First-principles data

Formula  Symmetry  Functional  Result
V4AuAlC2  P-6m2, hexagonal  PBEsol  unit cell volume (8 atoms) 95.26 Å³
HfPt4S10  C2/m, monoclinic  rVV10  volume of the unit cell (Z = 2) 609.2 Å³
ScMgZn4  P6/mmm, hexagonal  r2SCAN  cell volume (6 atoms) 100.7 Å³
L10 VPt  -  PBE  unit cell volume 28.54 Å³; number of formula units Z 1; volume per atom 14.27 Å³
CuCrVS4  Imma  r2SCAN  unit cell volume (28 atoms) 478.0 Å³; volume per atom 17.07 Å³
CoSe  P63/mmc  LDA  unit cell volume 54.16 Å³; number of formula units Z 2
CoGaSn2  Cmce, orthorhombic  PBE  conventional cell volume (32 atoms) 634.6 Å³
Ba3CuGa3  C2/m  r2SCAN  cell volume (28 atoms) 869.1 Å³
Ca2ScFe2Si3  Cmcm, orthorhombic  r2SCAN  volume of the conventional unit cell (32 atoms) 604.2 Å³
TaFeSi  P-62m  r2SCAN  cell volume V (Z = 3) 122.6 Å³; volume per atom 13.62 Å³
lithium metal  Fm-3m, cubic  PET-OMAD-S (machine-learned potential)  unit-cell volume 80.89 Å³; number of atoms in the cell 4
DyBS3  P63/m, hexagonal  r2SCAN  unit cell volume (Z = 2) 225.1 Å³
Rb2CaSn  P63/mmc, hexagonal  HSE06+D3  conventional cell volume (8 atoms) 335.0 Å³
SrPbGeO4  P212121, orthorhombic  r2SCAN+rVV10  unit cell volume (28 atoms) 430.6 Å³
Ti5Nb4Ir  P4/mmm, tetragonal  PBEsol  unit cell volume (Z = 1) 162.7 Å³
In2GaPSb2  I-4m2  r2SCAN  unit-cell volume 357.3 Å³; number of atoms in the cell 12; volume per atom 29.77 Å³
SrZnAgSn2  I-4m2  PBEsol+D3(BJ)  unit-cell volume 232.5 Å³; number of formula units Z 2
Rb3FeO3  C2/m, monoclinic  r2SCAN+U  cell volume V (Z = 4) 565.0 Å³
Ca3AsBr3  Pm-3m, cubic  r2SCAN  unit cell volume (Z = 1) 207.8 Å³; volume per atom 29.69 Å³
Hg3Zn3S4Te2  Cm, monoclinic  Stillinger-Weber (force field)  volume of the unit cell 604.6 Å³; number of formula units Z 2
Mn2CoNi9  P4/mmm, tetragonal  r2SCAN  unit cell volume 132.1 Å³; number of formula units Z 1; volume per atom 11.01 Å³
YGaSi  Cmcm, orthorhombic  r2SCAN  unit cell volume 235.6 Å³; number of formula units Z 4
FeAs2  Pnnm  WC  cell volume V 90.24 Å³; number of atoms in the cell 6
GeSi3C4  P-43m  PET-MAD-S 1.6 (machine-learned potential)  cell volume V 85.86 Å³; number of formula units Z 1
cubic diamond (carbon)  -  PBEsol+SOC  conventional cell volume (8 atoms) 44.99 Å³
TiAs  P63/mmc  PBEsol  volume of the unit cell 134.1 Å³; number of formula units Z 4
Pd4Al3Ga3  Pc, monoclinic  r2SCAN  volume of the unit cell 320.1 Å³; number of formula units Z 2
LiGaSe2  R3m  PET-OMAD-S (machine-learned potential)  volume of the unit cell (hexagonal axes, 12 atoms) 274.8 Å³
HfRuV2S8  P2/m  MACE-MPA-0 (machine-learned potential)  cell volume 212.5 Å³; number of atoms in the cell 12; volume per atom 17.71 Å³
Zn4SeTe3  Pmm2, orthorhombic  PBEsol  unit-cell volume 211.6 Å³; number of atoms in the cell 8
ZnAlPS  R3m, rhombohedral  PBEsol  unit-cell volume (hexagonal axes) 237.8 Å³; number of formula units Z 3
Sc2SbS  R-3m, rhombohedral  SOGGA  cell volume V (hexagonal axes) 243.2 Å³; number of formula units Z 3; volume per atom 20.27 Å³